Calculated properties

Crystal & Symmetry & Method & Result \\
\hline
Li$_2$B & Cmcm, no. 63 & rev-vdW-DF2 & conventional cell volume 331.2 Å³; number of formula units Z 8 \\
SeS$_2$ & C2, no. 5 & HSE06+D3 & cell volume V 147.2 Å³; number of formula units Z 2; volume per atom 24.54 Å³ \\